Ca2Zn3In5 in Ibam, No. 72 by r2SCAN meta-GGA → average Bader volume of Ca 16.0 Å³, average Bader volume of Zn 21.2 Å³, average Bader volume of In 27.8 Å³
RbAcSiSe4 in P21/m, No. 11 by r²SCAN+rVV10 → average Bader volume of Rb 28.9 Å³, average Bader volume of Ac 25.4 Å³, average Bader volume of Si 7.9 Å³, average Bader volume of Se 38.1 Å³
SrAu2Sb in Cmcm, No. 63 by r2SCAN meta-GGA → average Bader volume of Sr 18.4 Å³, average Bader volume of Au 26.1 Å³, average Bader volume of Sb 26.3 Å³
NaSrAlH6 in F-43m, No. 216 by r2SCAN meta-GGA → average Bader volume of Na 9.3 Å³, average Bader volume of Sr 18.1 Å³, average Bader volume of Al 4.2 Å³, average Bader volume of H 11.5 Å³